Computed values

When CsCl-type ErCd is calculated with DFT-r2SCAN, the differential Raman cross section per unit volume of the strongest line is 0 ×10⁻⁹ per cm per sr and the spectrally integrated Raman efficiency (all bands) is 0 ×10⁻⁹ per cm per sr.